Calculated properties

## rhombohedral Sb(0001)/orthorhombic Pd3S(001)
r²SCAN+rVV10 results
minimum atom–atom distance between film and substrate: 2.57 Å
interfacial contact potential: 0.02 eV

## La3Y2LuSb3P3 (space group Cm)
PBEsol results
bulk modulus B: 72 GPa

## TiSi2O6 (space group C2/c), O-site F (F_{O}), site 8f at 0.14 0.24 0.22
r²SCAN with HSE06 band edges results
remark: further charges may be stable
number of unpaired electrons (q = +1): 0.00
number of unpaired electrons (q = 0): 1

## Ba3Nb4O12 (space group Im-3m)
r2SCAN results
ħΩ_p: 3.6 eV
rms Fermi velocity: 0.59 ×10⁶ m/s
N_↑(EF) + N_↓(EF): 0.20 per eV per atom
total e–ph coupling constant: 0.23
electron–phonon transport coupling constant λtr: 0.28
phonon energy at 50% of the integrated transport EPC strength λtr: 45 meV

## Cu2Al2Se3S (space group C2)
r2SCAN results
remark: no self-trapped carrier was found
self-trapping energy of the hole polaron: 0.00 eV

## La4CoSn2 (space group P2_1/m)
r2SCAN results
C11: 67.4 GPa
C12: 24.8 GPa
C13: 40.2 GPa
C22: 63.9 GPa
C23: 26.6 GPa
C33: 89.5 GPa

## HfZr3O8 (space group I-42m), Al on Hf's site
r²SCAN with HSE06 band edges results
number of unpaired electrons (q = +3): 0.00
number of unpaired electrons (q = +2): 1
number of unpaired electrons (q = +1): 0.00
number of unpaired electrons (q = -1): 0.00

## soddyite (U2SiO8·2H2O)
r²SCAN+rVV10 results
shear modulus G: 31 GPa
Young's modulus (Y): 81 GPa

## Sc5Zn2Sb (space group I4/mcm)
r2SCAN results
average partial charge on scandium by Bader partitioning: 1.31 e
average partial charge on zinc by Bader partitioning: -2.01 e
average partial charge on antimony by Bader partitioning: -2.22 e

## C6H16Cl6N4O4Re (space group P-1)
r²SCAN+rVV10 results
energy above the ground-state hull: 139 meV per atom
cohesive energy per atom: 4.14 eV per atom
D_calc: 2.38 g/cm³
DFT+SOC formation energy: -0.626 eV per atom

## SrSc2S4 (space group I422), on the lattice of SrAl2S4
HSE06 results
calculated smallest direct gap: 2.535 eV

## CaAl2S4 (space group Pnma), at 600 K
r2SCAN results
κph: 2.0 W/(m·K)
lattice thermal conductivity without isotope scattering: 2.1 W/(m·K)
phonon thermal conductivity for a grain size of 100 nm: 1.7 W/(m·K)
phonon thermal diffusivity Dph: 1.1 mm²/s
CV: 1.85 MJ/(m³ K)
heat-capacity-weighted phonon–phonon linewidth in per cent of frequency: 4.5

## Zr4CN (space group Imma)
r2SCAN results
average partial charge on zirconium by Bader partitioning: 1.09 e
average partial charge on carbon by Bader partitioning: -2.34 e
average partial charge on nitrogen by Bader partitioning: -2.00 e

## NiAl (space group P2_13)
r2SCAN results
free-carrier plasma frequency: 2.81 eV
r.m.s. Fermi speed: 3.60 ×10⁵ m/s
interconnect figure of merit ρλ: 24.3 ×10⁻¹⁶ Ω m²

## ZnPo (space group F-43m)
HSEsol results
calculated minimum direct band gap: 0.45 eV
D_calc: 7.36 g/cm³
ΔE vs. competing phases: -320 meV per atom
experiment: density 7.2 g/cm³ (sphalerite)

## spinel Y2MgS4
r2SCAN results
Y-site Vzz: 0.47 ×10²¹ V/m²
(Vxx − Vyy)/Vzz at the Y site: 0.00
Mg-site Vzz: 0.00 ×10²¹ V/m²
S-site Vzz: 3.15 ×10²¹ V/m²
(Vxx − Vyy)/Vzz at the S site: 0.00
absolute value of eQV_zz/h at the sulfur nucleus: 5.29 MHz

## CaNiNpO6 (space group C2/c)
r²SCAN+U results
Ni–O nearest-neighbor distance: 1.88 Å
Np–O nearest-neighbor distance: 1.95 Å
Ca–O nearest-neighbor distance: 2.36 Å

## double perovskite Ba2YOsO6
r2SCAN results
bulk-to-shear modulus ratio: 1.81
compressional wave velocity: 6.02 km s⁻¹
transverse sound velocity: 3.40 km s⁻¹
mean acoustic wave velocity: 3.78 km s⁻¹
characteristic Debye temperature Θ: 459 K
κL,min: 1.2 W/(m·K)

## Cu2NiPt (space group P4/mmm)
HSE06 results
C33: 218.4 GPa
C44: 83.42 GPa
polycrystalline Poisson's ratio ν (Hill average): 0.367
isotropic aggregate VP: 4.444 km s⁻¹
shear sound speed (polycrystalline): 2.039 km s⁻¹
Debye temperature (elastic): 295.2 K

## HfFeRhSn (space group F-43m), tin-119 Mössbauer spectra
r2SCAN results
Sn isomer shift relative to CaSnO3 or SnO2: 1.21 mm/s
QS(Sn): -0.04 mm/s
Sn-site Vzz: 0.54 ×10²¹ V/m²
(Vxx − Vyy)/Vzz at the Sn site: 0.00

## AgAu3Sn (space group Cmcm)
r2SCAN results
small-sphere absorption in water over the 400–700 nm range: 16 μm²/μm³
small-sphere absorption in water over the 700–1350 nm range: 3.1 μm²/μm³

## RhInSb (space group F-43m)
r2SCAN results
450 nm reflectance: 55 %
550 nm reflectance: 50 %
633 nm reflectance: 48 %
650 nm reflectance: 47 %

## Cr6O (space group P-31m)
LDA results
electronic density of states near the Fermi level (within about 0.2 eV): 1.027 states/eV per atom

## Ir3BeSi2 (space group P-3m1)
r2SCAN results
D_calc: 14.35 g/cm³
ΔE vs. competing phases: 239 meV per atom
cohesive energy per atom: 6.25 eV per atom
DOS(EF): 0.58 per eV per atom